Calculations on Zn7Ge(SH)12Cl4 (C2) with derived from HSE06, and from the study of self-trapping (r²SCAN, with the carrier's self-interaction removed), with any spin-orbit correction yield a theoretical separation of the self-trapped hole level from the CBM (any SOC correction included in the gap) of 2.19 eV.
Calculations on α-CuAlCl4 with derived from HSE06, and from the study of self-trapping (r²SCAN, with the carrier's self-interaction removed), with any spin-orbit correction yield a theoretical separation of the self-trapped hole level from the CBM (any SOC correction included in the gap) of 3.73 eV.
Calculations on barium zinc oxide (BaZn2O3) (Cmc21) with derived from HSE06, and from the study of self-trapping (r²SCAN, with the carrier's self-interaction removed), with any spin-orbit correction yield a theoretical separation of the self-trapped hole level from the CBM (any SOC correction included in the gap) of 2.81 eV.
Calculations on RbAgIn2Zr2F16 (P-1) with derived from HSE06, and from the study of self-trapping (r²SCAN, with the carrier's self-interaction removed), with any spin-orbit correction yield a theoretical separation of the self-trapped hole level from the CBM (any SOC correction included in the gap) of 2.37 eV.
With derived from HSE06, and from the study of self-trapping (r²SCAN+rVV10, with the carrier's self-interaction removed), with any spin-orbit correction, we obtain for Cs3ScBr6 (R-3c) a theoretical separation of the self-trapped hole level from the CBM (any SOC correction included in the gap) of 2.40 eV.